First-principles data

ZrMo₄N₅ (Immm, #71)
functional: PET-MAD-S 1.6 (machine-learned potential)
frequency of the lowest Γ-point optical mode (negative values denote imaginary frequencies): -247.1 1/cm

Cd2HgS2Se (I-4m2)
functional: PET-MAD-S 1.6 (machine-learned potential)
frequency of the lowest Γ-point optical mode (negative values denote imaginary frequencies): 28.62 1/cm
isotropic average of the lattice thermal conductivity tensor at 300 K: 1.203 W/m·K
300 K lattice thermal conductivity (LTC) transverse to the c axis: 1.407 W/m·K
lattice thermal conductivity (κxx + κyy + κzz)/3 at 300 K with one isotope per element: 1.214 W/m·K

CaSiF₆ (Fm3̄m, #225)
functional: vdW-DF-C09
frequency of the lowest Γ-point optical mode (negative values denote imaginary frequencies): -39.69 1/cm

PbCdS₂ (P4/mmm, #123), under 6 GPa pressure
functional: PET-MAD-S 1.6 (machine-learned potential)
frequency of the lowest Γ-point optical mode (negative values denote imaginary frequencies): 43.73 1/cm

NaCl-type BaSe, -1% [111] uniaxial strain
functional: DFT-PBEsol
frequency of the lowest Γ-point optical mode (negative values denote imaginary frequencies): 107.8 1/cm
isotropic average of the lattice thermal conductivity tensor at 300 K: 8.447 W/m·K
300 K lattice thermal conductivity (LTC) transverse to the c axis: 8.433 W/m·K
κph ∥ c at 300 K: 8.476 W/m·K
lattice thermal conductivity (κxx + κyy + κzz)/3 at 300 K with one isotope per element: 8.667 W/m·K

antifluorite Li2S (Fm-3m)
functional: rev-vdW-DF2
frequency of the lowest Γ-point optical mode (negative values denote imaginary frequencies): 331.0 1/cm

α-Ti (P63/mmc), at 3 GPa
functional: GFN1-xTB (tight binding)
frequency of the lowest Γ-point optical mode (negative values denote imaginary frequencies): 154.5 1/cm

AlScN₂ (P3m1, #156), under biaxial strain of +2.4% in the (0001) plane
functional: DFT-PBEsol
frequency of the lowest Γ-point optical mode (negative values denote imaginary frequencies): 236.5 1/cm